According to r2SCAN, cubic Na2LiSb in #225 (remark: doubtful: the cell and its end members may not have kept one structure) has a mixing energy relative to Li3Sb and Na3Sb in the Fm-3m structure of 109.5 meV/atom.
According to DD-RSH-CAM, interstitial oxygen in monoclinic SbPO4 in #11 has a (2+/0) defect level above the top of the valence band of 1.49 eV and a (2+/0) defect level below the bottom of the conduction band of 5.38 eV.
At the r2SCAN level, orthorhombic Y2Au3Zn2 in #63 shows an electronic DOS at the Fermi energy of 0.51 per eV per atom.
At the r²SCAN+rVV10 with HSE06 band edges level, F-43m CdS(110) on R-3 ZnTiO3(10-14) shows an E_v(CdS) - E_v(ZnTiO3) of 1.39 eV and an E_c(CdS) - E_c(ZnTiO3) of -1.26 eV.